Computed values

Cs₃SbS₃ (space group R3c, rhombohedral) / HSEsol / unit cell volume (hexagonal axes): 1602 Å³ / number of formula units Z: 6
CuScCr₄S₈ (space group F-43m, cubic) / r2SCAN meta-GGA / unit cell volume (56 atoms): 1030 Å³
Rb₂ZnTe₂ (space group P4₂/mcm, tetragonal) / r²SCAN+rVV10 / unit cell volume (Z = 2): 377.3 Å³
TiHfCN (space group P4/mmm) / DFT (PBEsol) / unit cell volume: 43.00 Å³ / number of formula units Z: 1
MgAg₆Al (space group P-6m2, hexagonal) / MACE-MPA-0 (machine-learned potential) / unit cell volume (Z = 1): 140.2 Å³
GdN (space group Fm-3m, cubic) / PET-OMat-S (machine-learned potential) / unit cell volume (8 atoms): 124.2 Å³
WCuNi₂ (space group I-4m2, tetragonal) / DFT-LDA / unit cell volume: 92.55 Å³ / number of atoms in the cell: 8
Cs₂TiVCl₆ (space group P-3m1, trigonal) / r²SCAN+rVV10 / unit cell volume (10 atoms): 267.6 Å³
LiBa₂RuO₆ (space group Fm-3m, cubic) / r²SCAN+rVV10 / unit cell volume (Z = 4): 513.3 Å³ / volume per atom: 12.83 Å³
MgCd₂Zn₃O₆ (space group P3m1, trigonal) / PET-MAD-S 1.6 (machine-learned potential) / unit cell volume (Z = 1): 158.0 Å³
Fe₂WO₆ (space group P4₂/mnm, tetragonal) / r²SCAN+U / unit cell volume: 193.1 Å³ / number of formula units Z: 2 / volume per atom: 10.73 Å³
Ga₂Se₂S (space group Cm, monoclinic) / HSE06+D3(BJ) / unit cell volume: 425.5 Å³ / number of formula units Z: 4 / volume per atom: 21.27 Å³
TmY₃Se₃S₃ (space group I2₁3, cubic) / r2SCAN meta-GGA / unit cell volume: 2156 Å³ / number of formula units Z: 8
Zr2ZnIn (space group Pmmm) / WC / unit cell volume: 78.82 Å³ / number of formula units Z: 1
Ta₂O₄IBr (space group Amm2, orthorhombic) / r²SCAN+rVV10 / unit cell volume (16 atoms): 289.0 Å³
VW2Si4Ge2 (space group Cm) / r2SCAN meta-GGA / unit cell volume: 246.9 Å³ / number of atoms in the cell: 18